Simulation summary

With HSE, we obtain for In₃GaS₃Se₃ (R3, rhombohedral) a volume per atom of 22.7 A^3/atom.
With HISS, we obtain for LiIrSi₂O₆ (R3, rhombohedral) a volume per atom of 8.4 A^3/atom.
Calculations on Sr₃CaCu₄O₈ (Pmmm, orthorhombic) with r²SCAN yield a volume per atom of 12.8 A^3/atom.
With r²SCAN, we obtain for LaGaN2 (P3121) a volume per atom of 15.2 A^3/atom.
With r²SCAN, we obtain for Rb2CeAc2O6 (C2/m) a volume per atom of 22.2 A^3/atom.
With GGA-PBEsol, we obtain for Mg2Pb2PAs3 (C2) a volume per atom of 28.3 A^3/atom.
Calculations on ZrCoPtIn (F4̄3m, cubic) with r²SCAN yield a volume per atom of 17.1 A^3/atom.
Calculations on Na2ZnTiO4 (I-4) with r²SCAN yield a volume per atom of 13.6 A^3/atom.
Calculations on Ba₂PtGa (R3m, rhombohedral) with r2SCAN+rVV10 yield a volume per atom of 37.4 A^3/atom.
With r²SCAN, we obtain for Sr₃Pd₃Sn (Cmcm, orthorhombic) a volume per atom of 26.4 A^3/atom.
Calculations on LiBa₄AgC₂O₁₀ (I4̄2m, tetragonal) with r²SCAN yield a volume per atom of 14.5 A^3/atom.
With rev-vdW-DF2, we obtain for r-boron monosulfide a volume per atom of 13.7 A^3/atom.